Task: estimate the r2SCAN result for KEuFe4P4 [P4/mmm].
Answer: ħω_p 1.07 eV, rms band velocity at the Fermi level 1.02 ×10⁵ m/s, resistivity–mean free path product (ρλ) 48.5 ×10⁻¹⁶ Ω m², plasma frequency along the direction where it is lowest 0.69 eV, maximum Drude plasma frequency 1.21 eV and product of bulk resistivity and mean free path (ρ$_{0λ}$) along the optimal axis 38.8 ×10⁻¹⁶ Ω m²

Q: What does r2SCAN give for CaMgZn4 [F-43m]?
A: The ħω_p is 6.21 eV, the rms band velocity at the Fermi level is 9.17 ×10⁵ m/s and the resistivity–mean free path product (ρλ) is 12.4 ×10⁻¹⁶ Ω m².

Q: What does r2SCAN give for Ti$_3$Co$_4$In [R-3m]?
A: The ħω_p is 2.33 eV, the rms band velocity at the Fermi level is 3.13 ×10⁵ m/s, the resistivity–mean free path product (ρλ) is 30.1 ×10⁻¹⁶ Ω m², the plasma frequency along the direction where it is lowest is 2.26 eV, the maximum Drude plasma frequency is 2.46 eV and the product of bulk resistivity and mean free path (ρ$_{0λ}$) along the optimal axis is 27.0 ×10⁻¹⁶ Ω m².

Q: What does r2SCAN+rVV10 give for Ba$_3$PbI$_2$ [C2/c]?
A: The ħω_p is 0.30 eV, the rms band velocity at the Fermi level is 2.06 ×10⁵ m/s, the plasma frequency along the direction where it is lowest is 0.25 eV, the maximum Drude plasma frequency is 0.34 eV and the product of bulk resistivity and mean free path (ρ$_{0λ}$) along the optimal axis is 984 ×10⁻¹⁶ Ω m².

Q: What does r2SCAN give for Pd$_5$Cu$_6$Au [Immm]?
A: The ħω_p is 5.83 eV, the rms band velocity at the Fermi level is 8.86 ×10⁵ m/s, the resistivity–mean free path product (ρλ) is 13.0 ×10⁻¹⁶ Ω m², the plasma frequency along the direction where it is lowest is 5.74 eV, the maximum Drude plasma frequency is 5.89 eV and the product of bulk resistivity and mean free path (ρ$_{0λ}$) along the optimal axis is 12.7 ×10⁻¹⁶ Ω m².

Task: estimate the r2SCAN result for GdCo$_4$B [P6/mmm].
Answer: ħω_p 3.08 eV, rms band velocity at the Fermi level 2.90 ×10⁵ m/s, resistivity–mean free path product (ρλ) 17.9 ×10⁻¹⁶ Ω m², plasma frequency along the direction where it is lowest 2.61 eV, maximum Drude plasma frequency 3.85 eV and product of bulk resistivity and mean free path (ρ$_{0λ}$) along the optimal axis 15.0 ×10⁻¹⁶ Ω m²

Q: What does r2SCAN give for V$_4$Pd$_5$ [I4/mmm]?
A: The ħω_p is 2.00 eV, the rms band velocity at the Fermi level is 1.86 ×10⁵ m/s, the resistivity–mean free path product (ρλ) is 24.9 ×10⁻¹⁶ Ω m², the plasma frequency along the direction where it is lowest is 1.73 eV, the maximum Drude plasma frequency is 2.12 eV and the product of bulk resistivity and mean free path (ρ$_{0λ}$) along the optimal axis is 22.3 ×10⁻¹⁶ Ω m².

Q: What does r2SCAN give for Rh$_2$CuAl [Fm-3m]?
A: The ħω_p is 5.97 eV, the rms band velocity at the Fermi level is 4.73 ×10⁵ m/s and the resistivity–mean free path product (ρλ) is 7.20 ×10⁻¹⁶ Ω m².

Q: What does r2SCAN give for MgNi2Cu [I4/mmm]?
A: The ħω_p is 5.48 eV, the rms band velocity at the Fermi level is 4.96 ×10⁵ m/s, the resistivity–mean free path product (ρλ) is 8.55 ×10⁻¹⁶ Ω m², the plasma frequency along the direction where it is lowest is 5.31 eV, the maximum Drude plasma frequency is 5.80 eV and the product of bulk resistivity and mean free path (ρ$_{0λ}$) along the optimal axis is 8.22 ×10⁻¹⁶ Ω m².

Task: estimate the r2SCAN result for Sc4FeCu [P4/mmm].
Answer: ħω_p 2.92 eV, rms band velocity at the Fermi level 2.75 ×10⁵ m/s, resistivity–mean free path product (ρλ) 17.6 ×10⁻¹⁶ Ω m², plasma frequency along the direction where it is lowest 1.40 eV, maximum Drude plasma frequency 3.44 eV and product of bulk resistivity and mean free path (ρ$_{0λ}$) along the optimal axis 13.2 ×10⁻¹⁶ Ω m²

Task: estimate the r2SCAN result for Sr$_3$Pt$_2$Zn$_9$ [Immm].
Answer: ħω_p 4.12 eV, rms band velocity at the Fermi level 5.76 ×10⁵ m/s, resistivity–mean free path product (ρλ) 18.1 ×10⁻¹⁶ Ω m², plasma frequency along the direction where it is lowest 3.40 eV, maximum Drude plasma frequency 4.74 eV and product of bulk resistivity and mean free path (ρ$_{0λ}$) along the optimal axis 13.6 ×10⁻¹⁶ Ω m²

Q: What does r2SCAN give for Co$_3$ZnAl$_2$ [P4/mmm]?
A: The ħω_p is 3.86 eV, the rms band velocity at the Fermi level is 4.46 ×10⁵ m/s, the resistivity–mean free path product (ρλ) is 15.6 ×10⁻¹⁶ Ω m², the plasma frequency along the direction where it is lowest is 3.18 eV, the maximum Drude plasma frequency is 4.16 eV and the product of bulk resistivity and mean free path (ρ$_{0λ}$) along the optimal axis is 13.4 ×10⁻¹⁶ Ω m².